Crystal & Symmetry & Theory & Result \\
\hline
InGeS₃ & C2/m & rVV10 & unit cell volume 469.7 Å³; number of atoms in the cell 20; volume per atom 23.48 Å³ \\
TmCo₂Ga₃ & Cmcm & r2SCAN meta-GGA & unit cell volume 365.8 Å³; number of atoms in the cell 24 \\